DFT results

Formula, Space group, System, Theory, Remark, Result
Sn(100) on GaN(11−20) (wurtzite structure), -, -, r2SCAN+rVV10 with HSE06 band edges, -, n-type SBH 1.06 eV
Hf3C2Sb, #194, biaxially strained by -0.75% in the (0001) plane, SevenNet-l3i5 (machine-learned potential), -, E(ε) − E(0) 1.654 meV per atom; average in-plane stress (tensile positive) -2.234 GPa
BaMg2AgSi, I4mm, -, DFT-r2SCAN, -, rigidity modulus 27.1 GPa; elastic modulus (E) 68.1 GPa; Poisson ratio 0.26; theoretical density 4.23 g cm⁻³; incompressibility K 46.5 GPa; universal anisotropy factor AU 0.26
orthorhombic Pd3S(001) on top of rhombohedral Bi2GeTe4(0001), -, -, r2SCAN+rVV10, -, d_min (film–substrate) 2.58 Å
LaPd3Sn2, #12, -, DFT-r2SCAN, -, avg. Bader vol. (La) 22.8 Å3; avg. Bader vol. (Pd) 20.9 Å3; avg. Bader vol. (Sn) 21.0 Å3
Li2CaMoCl8, #2, -, DFT-HSE06, -, maximum absolute local magnetic moment on Mo (atomic-sphere integration) 1.39 Bohr magnetons
Ga3Al5As4P4, #160, -, r2SCAN+D3(BJ), doubtful: it includes the strain energy of another functional's geometry, E_f -0.6 eV/atom
AgAuCl4, C2/c, Ag vacancy, r2SCAN+rVV10 with HSE06 band edges, further charges may be stable, number of unpaired electrons in the 0 charge state 1; number of unpaired electrons in the -1 charge state 0.00
CuRhSe2, #11, -, DFT-r2SCAN, -, ΔE_hull 106 meV per atom; cohesive energy 3.91 eV/atom; theoretical density 6.48 g cm⁻³
Hf2O(AsO4)2, #12, -, r2SCAN + spin-orbit coupling, -, r2SCAN-calculated gap including spin-orbit effects 5.06 eV
Sc3MnFe8, #160, -, DFT-r2SCAN, -, μ0M 1.33 T; DOS spin polarization at EF -65 %
BaCaMo4O8, Amm2, -, AM05, -, DOS within ~0.4 eV of EF 0.320 states/eV per atom
indium niobate (InNbO4), #30, -, DFT-r2SCAN, -, In RMS displacement per axis at 298 K 0.066 Å; Nb RMS displacement per axis at 298 K 0.060 Å; O RMS displacement per axis at 298 K 0.079 Å
Ca2AuAl, #38, -, DFT-r2SCAN, -, avg. Bader vol. (Ca) 16.2 Å3; avg. Bader vol. (Au) 44.0 Å3; avg. Bader vol. (Al) 30.8 Å3
BaPbTi2O6, #38, -, HSE03, -, calculated Eg 3.3 eV
HgBeTe2, #122, -, r2SCAN and r2SCAN+rVV10, -, maximum Pockels coefficient r_max 9.39 pm/V; maximum n³r 288 pm/V; largest electro-optic n³r normalised to the permittivity along the field 19.2 pm/V
Y4CuTeSe2, #10, -, r2SCAN+rVV10, -, volume 25 A^3/atom
NiNpSn2O8, #65, -, r2SCAN+U, -, volume 12 A^3/atom
α-SnS, Pnma, at 1 GPa, DFT-r2SCAN, -, longest Sn–neighbour distance in the first coordination sphere 2.640 Å; relative volume variation -3.641 %
potassium lutetium sulfide (KLuS2), #166, "(10-14) face, S termination above KLu", DFT-r2SCAN, -, surface energy σ 0.5 J/m2
Rh(111)/AlF3(01−12) (rhombohedral trifluoride type), -, -, r2SCAN+rVV10, this method failed a lab check: a work of adhesion's change between two substrates, work of interfacial separation per unit area 0.470 J/m2; Wad (capped at 2γ_metal) 0.468 J/m2; contact angle 146 deg
Ag2BiSbSe4, #74, -, r2SCAN with HSE06 band edges, -, p-type doping limit above the VBM -0.25 eV; n-type doping limit (E_CBM − EF) 0.51 eV
C12H12Cl4Cu2N6(001) slab, #15, "H termination above CH, H (out of CuH), C (out of C2H), C, Cl, N, C (out of CCl), CH (out of C2H), Cu (out of CuH), C and NH2Cl", r2SCAN+rVV10, -, m_loc of the uppermost Cu sites 0.57 Bohr magnetons
RhIrPt2, #160, -, DFT-r2SCAN, -, rigidity modulus 112 GPa; elastic modulus (E) 298 GPa; Poisson ratio 0.33; theoretical density 19.4 g cm⁻³; incompressibility K 295 GPa; universal anisotropy factor AU 0.35